Sn2ZrHfO8 (Pmmm, #47) by MACE-MPA-0 (machine-learned potential) => unit-cell volume 154.2 Å³, number of atoms in the cell 12
Al5GaN6 (P31m, #157) by PET-OMAD-S (machine-learned potential) => unit cell volume (12 atoms) 127.4 Å³
In2Mg3AgLa (P-4m2, #115) by PET-OMAD-S (machine-learned potential) => unit cell volume (Z = 1) 170.5 Å³
SnBr2 (Pnma, #62) by rev-vdW-DF2 => unit-cell volume 371.8 Å³, number of atoms in the cell 12